Formula, Symmetry, Theory, Remark, Result
Tl₂GeTe, "I4̄2d, #122", r²SCAN+D3(BJ), -, unit-cell volume (Z = 4) 553.9 Å³; volume per atom 34.62 Å³
MgSnS₂, "P4mm, #99", rev-vdW-DF2, doubtful, unit-cell volume (Z = 1) 98.19 Å³; volume per atom 24.55 Å³
ZnIn₂Ga₂, "R3̄m, #166", r²SCAN, -, "unit-cell volume (hexagonal axes, 15 atoms) 316.5 Å³"
Hf2Zr3N4, P-3m1, r²SCAN, -, unit-cell volume 119.2 Å³; number of formula units Z 1; volume per atom 13.24 Å³
AgHgVO₄, "Fdd2, #43", r²SCAN, -, unit-cell volume 813.7 Å³; number of atoms in the cell 56; volume per atom 14.53 Å³
V4CN3, P2/m, BEEF-vdW, -, unit-cell volume 69.85 Å³; number of formula units Z 1; volume per atom 8.732 Å³
Ta₃Mo₃N₄, "P4mm, #99", GGA-PBEsol, -, unit-cell volume 114.2 Å³; number of atoms in the cell 10
CdAg, Pm-3m, PET-MAD-S 1.6 (machine-learned potential), -, unit-cell volume 37.53 Å³; number of formula units Z 1